Simulation summary

1. CoNiPt [I4mm, no. 107]: r²SCAN volume-normalized absorption cross section of a small nanosphere in water (400–700 nm) 13 μm²/μm³, volume-normalized absorption cross section of a small nanosphere in water (700–1350 nm) 3.3 μm²/μm³
2. CoCr2Se4 [C2/m]: r²SCAN V/N 19.0 Å3/atom
3. CaRu2GeP [I4mm, no. 107]: LDA V/N 16.3 Å3/atom
4. 1T-ZrTe2 [P-3m1]: r2SCAN+D3(BJ) electronic density of states near the Fermi level (within about 0.4 eV) 0.247 states/eV per atom
5. PtAs2 [C2/c]: r²SCAN electron band mass 0.18 m_0
6. Pb2Sn2Se2TeS [Cm, no. 8], [010] axis strained uniaxially by +1.6%: r2SCAN0 V/N 29.6 Å3/atom
7. KCaIBr2 [Cmcm]: r2SCAN+rVV10 V/N 34.0 Å3/atom
8. CaCu5Si2 [Immm]: r²SCAN bulk modulus 103 GPa
9. rhombohedral antimony selenide: r2SCAN + spin-orbit coupling (remark: The undoped crystal's own electrons and holes change the coefficient by 10 μV/K or more up to 10¹⁸ per cm³ at 300 K, up to 10¹⁹ at 600 K and up to 10²⁰ at 900 K, and the second set's often at heavier doping and lower temperature too. Those values hang on the gap, and on giving electrons and holes the same relaxation time. r2SCAN usually makes a gap too narrow. HSE06 gives these bands a gap of 0.19 eV) number density of carriers of each sign without doping at 300 K 2.8e+17 per cm³, number density of carriers of each sign without doping at 600 K 2.6e+18 per cm³, number density of carriers of each sign without doping at 900 K 1.1e+19 per cm³
10. CuCrZrS4 [Imma, no. 74]: r²SCAN bulk-to-shear modulus ratio 2.26, longitudinal elastic wave velocity (v_l) 5.82 km/s, shear wave velocity 3.07 km/s, average acoustic velocity 3.43 km/s, Debye characteristic temperature 384 K, glass limit of κ_lat 0.94 W m-1 K-1
11. Fe5CoRh2 [I4/mmm, no. 139], (001) biaxial strain, ε = -0.75%: GGA-PBEsol magnetic moment 2.22 μ_B/atom
12. KScO2 [P63/mmc, no. 194]: GGA-PBEsol lowest zone-center optical phonon frequency (negative if imaginary) 78.63 1/cm, lattice thermal conductivity (κ_xx + κ_yy + κ_zz)/3 at 300 K 9.247 W m-1 K-1, phonon thermal conductivity κ_ph in the plane normal to c at 300 K 10.53 W m-1 K-1, c-axis lattice thermal conductivity at 300 K 6.689 W m-1 K-1, average lattice thermal conductivity of the isotopically pure crystal at 300 K 9.311 W m-1 K-1
13. Rb4Mg3H10 [I4/mmm]: r2SCAN shifted to the HSE06 gap long-wavelength index of refraction 1.78, electronic dielectric constant 3.15, optical constant n at 589 nm 1.82, long-wavelength birefringence 0.003, birefringence at 589 nm 0.003, Abbe number 24
14. MgGaCrO4 [P4122, no. 91]: r2SCAN+U bulk modulus 199 GPa
15. BaSrZnTeO6 [Cm, no. 8]: r²SCAN mean clamped-ion dielectric constant 4.098, directionally averaged long-wavelength refractive index 2.024
16. MgHfAg4 [Cmmm, no. 65]: optB88-vdW calculated electronic band gap 0.00 eV